DFT results

compound	space group	system	method	remark	result
SrMo2O5(SeO3)2	P-1	-	r²SCAN+rVV10 shifted to the HSE06 gap	-	refractive index at long wavelengths 2.06; electronic permittivity 4.24; refractive index at 589 nm 2.13; birefringence at long wavelengths 0.172; birefringence at 589 nm 0.204; Abbe number 20
triclinic RhTb6Br10	P-1	-	r²SCAN+rVV10	-	mean Bader charge (Tb) 1.70 e; mean Bader charge (Rh) -2.78 e; mean Bader charge (Br) -0.74 e
monoclinic C3H5KO4	P2_1/c	-	r²SCAN+rVV10 shifted to the HSE06 gap	-	onset of direct absorption at 1 per μm 7.01 eV; calculated onset above band gap 0.07 eV; onset of direct absorption at 10 per μm 7.35 eV; direct absorption at 589 nm 0.00 per μm; efficiency of an ideal solar cell 0.5 μm thick by direct absorption 0.0 %
tetragonal ordered GaP0.25As0.5Sb0.25	P-42m	-	DFT (LDA)	-	lowest optical phonon at the zone centre (negative if imaginary) 66.88 cm⁻¹
ilmenite-type MnNaCl3	-	-3% biaxial strain in the (11-20) plane	DFT-HSE06	-	lowest optical phonon at the zone centre (negative if imaginary) 85.58 cm⁻¹
boron arsenide (110) grown on Ca4Bi2O(001), lattice match 2	-	-	r²SCAN+rVV10 with HSE06 band edges	-	valence offset (film less substrate) -0.807 eV; conduction offset (film less substrate) 0.0244 eV
tetragonal AlAgScLi	I-4m2	-	DFT-HSE06	-	volume 17 Å³ per atom
NiAs-type MgTe	-	+0.5% biaxial strain in the (0001) plane	AM05	without LO-TO splitting	highest zone-center phonon frequency 304 cm⁻¹